First-principles data

| Formula | Symmetry | Functional | Result |
|---|---|---|---|
| AgZn₃Al₂ | Pmc2₁ | DFT-r2SCAN | interband imaginary permittivity ε″ at 0.5 eV 161; interband imaginary permittivity ε″ at 0.75 eV 97; interband imaginary permittivity ε″ at 1 eV 64; interband imaginary permittivity ε″ at 1.25 eV 48; interband imaginary permittivity ε″ at 1.5 eV 51; interband imaginary permittivity ε″ at 2 eV 35 |
| HfNiAu | Cmcm | DFT-r2SCAN | interband imaginary permittivity ε″ at 3 eV 22; interband imaginary permittivity ε″ at 5 eV 9.1 |
| TiMoP₂ | Imm2 | DFT-r2SCAN | interband imaginary permittivity ε″ at 3 eV 16; interband imaginary permittivity ε″ at 5 eV 13 |
| CoRuIr | Imm2 | DFT-r2SCAN | interband imaginary permittivity ε″ at 3 eV 21; interband imaginary permittivity ε″ at 5 eV 6.8 |
| YMgPd₄Ga₂ | P4/mmm | DFT-r2SCAN | interband imaginary permittivity ε″ at 3 eV 8.2; interband imaginary permittivity ε″ at 5 eV 6.2 |
| GdRh2Si2 | I4/mmm | DFT-r2SCAN | interband imaginary permittivity ε″ at 0.5 eV 85; interband imaginary permittivity ε″ at 0.75 eV 50; interband imaginary permittivity ε″ at 1 eV 39; interband imaginary permittivity ε″ at 1.25 eV 27; interband imaginary permittivity ε″ at 1.5 eV 21; interband imaginary permittivity ε″ at 2 eV 16 |
| BaHfSe₃ | C222₁ | r²SCAN+rVV10 | interband imaginary permittivity ε″ at 3 eV 7.6; interband imaginary permittivity ε″ at 5 eV 9.3 |
| Mg₃Rh₄Al | P4/mmm | DFT-r2SCAN | interband imaginary permittivity ε″ at 3 eV 8.9; interband imaginary permittivity ε″ at 5 eV 5.1 |